ZnBeGeSiAs₄ (space group No. 82) / r2SCAN meta-GGA / effective mass of electrons 0.32 mₑ